Calculated properties

Pb4SSeTe2 in R3m, #160 | BLYP | cell volume V (hexagonal axes): 820.3 Å³ | number of formula units Z: 3
Mo5W2Ta in I4/mmm, #139 | PET-OMAD-S (machine-learned potential) | conventional cell volume (16 atoms): 250.6 Å³ | volume per atom: 15.66 Å³